Computed values

BiLa5As4 in R-3m by r2SCAN+rVV10 => nearest neighbours (La–As) 3.09 Å, nearest neighbours (La–Bi) 3.27 Å
Cd8Sr3Ge4 in I4/mmm by r2SCAN meta-GGA => nearest neighbours (Ge–Ge) 2.51 Å, nearest neighbours (Cd–Ge) 2.65 Å, nearest neighbours (Sr–Ge) 3.41 Å
K2BaN4O8 in C2/m by r2SCAN meta-GGA => nearest neighbours (N–O) 1.26 Å, nearest neighbours (K–O) 2.77 Å, nearest neighbours (Ba–N) 2.86 Å, nearest neighbours (Ba–O) 2.86 Å
PdNi3V2 in Pmm2 by r2SCAN meta-GGA => nearest neighbours (V–Ni) 2.44 Å, nearest neighbours (Ni–Ni) 2.49 Å, nearest neighbours (Pd–Pd) 2.61 Å